Calculated properties

monoclinic Co1 F1 O3 V1 in #7 by r²SCAN+U => cell volume (Z = 2) 124.6 Å³
Sn3SiS8 in C2/m by PBE+D3(BJ) => unit cell volume 510.5 Å³, number of atoms in the cell 24
tetragonal Be1 Mg3 Te4 in #121 by MACE-MPA-0 (machine-learned potential) => unit-cell volume (16 atoms) 498.1 Å³
rhombohedral Au6 Ba12 Pt1 in #148 by DFT (r2SCAN) => cell volume V (hexagonal axes) 2479 Å³, number of formula units Z 3
In31AlN32 in Pm-3m by r²SCANh => unit cell volume (64 atoms) 790.4 Å³
tetragonal Ca3 Mg1 N4 Rh4 in #121 by AM05 => volume of the unit cell (Z = 2) 362.2 Å³, volume per atom 15.09 Å³
monoclinic Rb$_{3}$(OH)$_{3}$·2H$_{2}$O in #8 by r²SCAN+rVV10 => volume of the unit cell (30 atoms) 375.9 Å³
orthorhombic Au1 La3 N1 in #46 by r²SCAN+rVV10 => conventional cell volume (20 atoms) 508.0 Å³, volume per atom 25.40 Å³
trigonal Ca2 F3 P1 Sn1 in #164 by DFT (r2SCAN) => cell volume (14 atoms) 253.5 Å³
AgAuNiIn in P3m1 by hybrid DFT (HSE06) => cell volume 68.41 Å³, number of formula units Z 1
YAl3O6 in R3 by DFT (PBE) => volume of the conventional unit cell (hexagonal axes) 296.6 Å³, number of formula units Z 3, volume per atom 9.887 Å³
fluorite-type BaF$_{2}$ by DFT (PBE) => cell volume V (12 atoms) 251.4 Å³
3R-WS2 in R3m by DFT (LDA) => cell volume (hexagonal axes, 9 atoms) 152.0 Å³, volume per atom 16.89 Å³
La2NBi in P4/nmm by DFT (r2SCAN) => volume of the unit cell 223.3 Å³, number of atoms in the cell 8
tetragonal Ag2 Cd1 Ge1 S4 in #121 by DFT (r2SCAN) => unit cell volume (16 atoms) 368.0 Å³, volume per atom 23.00 Å³
tetragonal Ba2 Cu1 Ge4 Mn3 in #129 by DFT (r2SCAN) => unit cell volume 430.0 Å³, number of formula units Z 2